## Ge4Mo11Sc9Si12 [Pm, monoclinic], element: Ge
r2SCAN, harmonic, at constant volume results
harmonic heat capacity at 298 K by r2SCAN: 788 J/(mol K)

## CaRh2Si [P63/mmc, hexagonal]
r2SCAN, harmonic, at constant volume results
harmonic heat capacity at 298 K by r2SCAN: 92.0 J/(mol K)

## KMn6O18Sr5 [P63/mcm, hexagonal]
r2SCAN, harmonic, at constant volume results
harmonic heat capacity at 298 K by r2SCAN: 585 J/(mol K)

## Os4Se5Te3 [P1, triclinic]
r2SCAN+rVV10, harmonic, at constant volume results
harmonic heat capacity at 298 K by r2SCAN: 280 J/(mol K)

## KNO3Si2 [P6322, hexagonal]
r2SCAN, harmonic, at constant volume results
harmonic heat capacity at 298 K by r2SCAN: 113.4 J/(mol K)

## Al10Fe4Ni5 [I4/m, tetragonal]
r2SCAN, harmonic, at constant volume results
harmonic heat capacity at 298 K by r2SCAN: 412 J/(mol K)

## C3Mg2MnN6 [P-3m1, trigonal]
harmonic phonons (r2SCAN, with PBEsol+U's Born charges) results
harmonic heat capacity at 298 K by r2SCAN: 196 J/(mol K)

## PbHf(BO3)2 [R-3]
r2SCAN, harmonic, at constant volume results
harmonic heat capacity at 298 K by r2SCAN: 165 J/(mol K)

## GePd4Sc2Sn [P4/mmm, tetragonal]
r2SCAN, harmonic, at constant volume results
harmonic heat capacity at 298 K by r2SCAN: 192.0 J/(mol K)

## CuNbRb2Te4 [Fddd, orthorhombic]
r2SCAN+rVV10, harmonic, at constant volume results
harmonic heat capacity at 298 K by r2SCAN: 193.6 J/(mol K)

## perovskite CaO3Ru
r2SCAN, harmonic, at constant volume results
harmonic heat capacity at 298 K by r2SCAN: 99.5 J/(mol K)

## AgS2Sc [P-3m1, trigonal], element: Ag
r2SCAN+rVV10, harmonic, at constant volume results
harmonic heat capacity at 298 K by r2SCAN: 92.0 J/(mol K)

## Zr2NiGa3 [Cm]
r2SCAN, harmonic, at constant volume results
harmonic heat capacity at 298 K by r2SCAN: 141.0 J/(mol K)

## CdHgSSe [R3m, rhombohedral]
r2SCAN, harmonic, at constant volume results
harmonic heat capacity at 298 K by r2SCAN: 95.2 J/(mol K)

## UZr5C6 [C2/m]
r2SCAN, harmonic, at constant volume results
harmonic heat capacity at 298 K by r2SCAN: 234 J/(mol K)

## MgTiO2 [P63/mmc]
r2SCAN, harmonic, at constant volume results
harmonic heat capacity at 298 K by r2SCAN: 72.4 J/(mol K)

## Zr [Cmcm, orthorhombic]
r2SCAN, harmonic, at constant volume results
harmonic heat capacity at 298 K by r2SCAN: 24.2 J/(mol K)
measured: Zr (α (hexagonal), P63/mmc): heat capacity 25.4 J/(mol K)

## HgRh2S4 [Fd-3m, cubic]
r2SCAN, harmonic, at constant volume results
harmonic heat capacity at 298 K by r2SCAN: 153.3 J/(mol K)

## Ga4GeHg2P8Si [Pm, monoclinic]
r2SCAN, harmonic, at constant volume results
harmonic heat capacity at 298 K by r2SCAN: 349 J/(mol K)

## Mo3CoP4 [P63/mmc]
r2SCAN+rVV10, harmonic, at constant volume results
harmonic heat capacity at 298 K by r2SCAN: 168.8 J/(mol K)

## Ge2Ni3 [R-3m, rhombohedral]
r2SCAN, harmonic, at constant volume results
harmonic heat capacity at 298 K by r2SCAN: 115.5 J/(mol K)

## AcO [P-3m1, trigonal]
r2SCAN+rVV10, harmonic, at constant volume results
harmonic heat capacity at 298 K by r2SCAN: 44.8 J/(mol K)

## Nb2Sn [I4/mmm]
r2SCAN, harmonic, at constant volume results
harmonic heat capacity at 298 K by r2SCAN: 70.8 J/(mol K)

## CaO11Ti5 [Pnma, orthorhombic]
r2SCAN, harmonic, at constant volume results
harmonic heat capacity at 298 K by r2SCAN: 316 J/(mol K)

## N2Sc2Ti [Immm, orthorhombic]
r2SCAN, harmonic, at constant volume results
harmonic heat capacity at 298 K by r2SCAN: 98.5 J/(mol K)

## SSn [Pnma, orthorhombic]
r2SCAN+rVV10, harmonic, at constant volume results
harmonic heat capacity at 298 K by r2SCAN: 47.2 J/(mol K)
measured: heat capacity 49.3 J/(mol K) (B29, 298.15 K)

## CuGeLi [P-6m2, hexagonal]
r2SCAN, harmonic, at constant volume results
harmonic heat capacity at 298 K by r2SCAN: 68.1 J/(mol K)

## HfTaWB2 [Amm2]
r2SCAN, harmonic, at constant volume results
harmonic heat capacity at 298 K by r2SCAN: 99.0 J/(mol K)

## Ba2Pt2ZnIn [P-4m2]
r2SCAN, harmonic, at constant volume results
harmonic heat capacity at 298 K by r2SCAN: 147.0 J/(mol K)

## AlNZr2 MAX phase, element: Al
r2SCAN, harmonic, at constant volume results
harmonic heat capacity at 298 K by r2SCAN: 84.8 J/(mol K)

## GaSbSi2 [I-42d, tetragonal], element: Si
r2SCAN+rVV10, harmonic, at constant volume results
harmonic heat capacity at 298 K by r2SCAN: 88.4 J/(mol K)

## GaInO7Zn4 [P63/mmc, hexagonal]
r2SCAN, harmonic, at constant volume results
harmonic heat capacity at 298 K by r2SCAN: 255 J/(mol K)